First-principles data

r2SCAN+rVV10 on a learned potential's paths predicts that migration of the Ba vacancy in Ba3SiS5 (Pnma) (ion charge: 2, path: the easiest that leads in all three directions) has a migration energy for three-dimensional diffusion of 1.41 eV.